At the r²SCAN level, Ti₃NbMn₄ in #47 shows a log moment slope with log volume of 4.60 and a hydrostatic bulk modulus of 129 GPa.
At the r²SCAN level, La₁₂Co₆Bi in #204 shows a log moment slope with log volume of 3.73 and a hydrostatic bulk modulus of 38.1 GPa.
At the r²SCAN level, Fe₃Co₃Si₂ in #47 shows a log moment slope with log volume of 0.53 and a hydrostatic bulk modulus of 226 GPa.
At the r²SCAN level, BaNbNiAs2 in I-4m2 shows a log moment slope with log volume of 7.50 and a hydrostatic bulk modulus of 67.2 GPa.
According to r²SCAN, Sc₃Al in #194 has a log moment slope with log volume of 0.96 and a hydrostatic bulk modulus of 67.5 GPa.
At the r²SCAN+U level, MnIrO₄ in #109 shows a log moment slope with log volume of 2.81 and a hydrostatic bulk modulus of 182 GPa.
At the r²SCAN level, Ti₄Mn₃Al in #123 shows a log moment slope with log volume of 3.90 and a hydrostatic bulk modulus of 131 GPa.
According to r²SCAN, Sc₂Co₂Cu in #127 has a log moment slope with log volume of 1.98 and a hydrostatic bulk modulus of 97.1 GPa.
At the r²SCAN level, Mn₅Si₃ in #65 shows a log moment slope with log volume of 1.97 and a hydrostatic bulk modulus of 109 GPa.
At the r²SCAN level, Y8Mg2In in C2/m shows a log moment slope with log volume of 4.01 and a hydrostatic bulk modulus of 44.0 GPa.
According to r²SCAN, BaMn₂AsN₂ in #2 has a log moment slope with log volume of 0.67 and a hydrostatic bulk modulus of 28.8 GPa.
According to r²SCAN, Ni3Ag5 in Cmmm has a log moment slope with log volume of 3.38 and a hydrostatic bulk modulus of 127 GPa.